r2SCAN with spin–orbit coupling predicts that negative charge carriers (e⁻) in HfAg2F6 (P-62m, No. 189) has a thermopower at room temperature for a doping level of 1e+18 cm⁻³ of -417 μV/K, a thermopower at room temperature for a doping level of 1e+19 cm⁻³ of -225 μV/K and a thermopower at room temperature for a doping level of 1e+20 cm⁻³ of -75 μV/K.

r2SCAN+rVV10 predicts that Ca2AuAs (Amm2) has a formation energy from the elements of -1.08 eV per atom.

DFT-r2SCAN predicts that ReCa2NaN4 (Pmn2_1, No. 31) has a calculated derivative of the smallest direct gap with respect to ln V of 0.04 eV and a bulk modulus B of 50.8 GPa.

HSE06+D3 predicts that C8H12S4 (P-1, No. 2) has a density of 1.429 g/cc, a mean nearest-neighbor separation of 1.248 Å, an a-axis length of 6.628 Å, a length of lattice vector c of 6.958 Å and an average distance from the S site to its first coordination shell of 1.482 Å.

DFT-r2SCAN gives Ga5PdCe (P4/mmm, No. 123) a shortest Pd–Ga distance of 2.58 Å, a closest Ga–Ga contact distance of 2.73 Å and a shortest Ce–Ga distance of 3.02 Å.

DFT-r2SCAN gives Zn3NaRbO4 (Cm, No. 8) a valence-band separation Ev1 − Ev2 of 0.03 eV.

r2SCAN+U predicts that Li2NiBr4 (Cmmm) has a hull distance of 9 meV/atom and a density of 4.11 g/cc.

DFT-r2SCAN gives the RhRu3 (0001) surface (R-3m, No. 166) a work function φ of 5.04 eV.

DFT-r2SCAN gives GaCoLa (P2_1/c, No. 14) an avg. Im ε_inter for λ from 800 to 2500 nm of 28.

r2SCAN with HSE06 band edges predicts that a Sn dopant on a Sb site in α-NaSbS2 (in the growth that favours it most) (remark: further charges may be stable) has a formation energy in the +1 charge state with the Fermi level at the valence band maximum of 0.78 eV, a formation energy in the 0 charge state with the Fermi level at the valence band maximum of 0.42 eV and a formation energy in the -1 charge state with the Fermi level at the valence band maximum of 0.91 eV.

r2SCAN+U predicts that VTaZrO6 (P4_2nm, No. 102) has a hole eff. mass (ab plane) of 13 m_e and a hole effective mass along [001] of 30 m_e.

DFT-r2SCAN gives the RhSr2F8 (20-1) surface (C2/m, No. 12) (terminated by F over F and Sr) an energy of filled surface states above the top of the valence band of 0.32 eV and an isotropic part of the surface stress tensor (positive for tension) of 0.4 N/m.

DFT-r2SCAN predicts that CuPd12B4 (Im-3, No. 204) has a plasma frequency of 3.61 eV, a vF,rms of 4.06 ×10⁵ m/s and an electrical resistivity times electron MFP of 17.0 ×10⁻¹⁶ Ω m².

DFT-r2SCAN gives Nb3B2 (P4/mbm, No. 127) a Vzz at the B nucleus of -0.16 ×10²¹ V/m², an EFG asymmetry parameter η at the B site of 0.98, a magnitude of the B quadrupole coupling constant of 0.154 MHz and a highest B NQR frequency of 0.088 MHz.

DFT-r2SCAN gives MnN2 (Pa-3, No. 205) a density of 5.35 g/cc, an energy relative to the most stable decomposition products of 208 meV/atom, an atomisation energy per atom of 4.46 eV per atom and a DOS at the Fermi level of 0.03 per eV per atom.

r2SCAN with HSE06 band edges gives a S dopant on an O site in ZnSeO3 (Pnma, No. 62) (site 8d at 0.19 0.08 0.37) (remark: further charges may be stable) a luminescence band width at room temperature for capture of an electron by the defect with charge +2 of 0.87 eV.

DFT-HSE06 gives the Si2BAs (101) surface (I-42d, No. 122) (terminated by a half layer of Si over As, from the bulk band edges) a surface EA of 4.48 eV.

DFT-r2SCAN predicts that In3Ag5Mg2 (C2/m, No. 12) has a Vzz at the Mg nucleus of -0.63 ×10²¹ V/m², an EFG asymmetry parameter η at the Mg site of 0.42, a magnitude of the Mg quadrupole coupling constant of 3.03 MHz and a highest Mg NQR frequency of 0.879 MHz.

r2SCAN+rVV10 predicts that RaFr2I4 (C2/m, No. 12) has a hull distance of 55 meV/atom, a density of 5.26 g/cc and an E_form (SOC) of -1.812 eV per atom.

MS1 predicts that the MnMo2V6 (001) surface (C2/m, No. 12) (18.9 Å film) has a DOS within ~0.2 eV of EF of 1.026 states/eV per atom.

r2SCAN+rVV10 predicts that ordered Fr3TeSe0.5S0.5 (P3, No. 143) has a formation energy from the elements of -1.17 eV per atom.

Boltzmann equation in r2SCAN gives VCu2LiSe4 (P-42m, No. 111) (temperature: 300) an average lattice thermal conductivity at room temperature (r2SCAN) of 7 W/mK, a lattice contribution to the thermal conductivity along the least conducting axis at room temperature, calculated by solving the BTE with the r²SCAN functional of 4.35 W/mK, a ratio of largest to smallest principal lattice thermal conductivity at room temperature from the phonon Boltzmann equation at the r²SCAN level of 1.91, a mean relative phonon linewidth at room temperature (BTE, r2SCAN) of 1.92 % and a coherence fraction κC/(κP + κC) at room temperature from r2SCAN BTE calculations of 0.85 %.

BLYP predicts that Ti4O5 (I4/m) has a DOS within ~0.2 eV of EF of 0.454 states/eV per atom.

DFT-r2SCAN gives Sn3La5I (P6_3/mcm, No. 193) a n(Sn 5p) per atom summed over filled states of 3.0, a normalized first moment of the occupied Sn 5p projected density of states about EF of -1.44 eV, a n(I 5p) per atom summed over filled states of 4.9 and a normalized first moment of the occupied I 5p projected density of states about EF of -5.25 eV.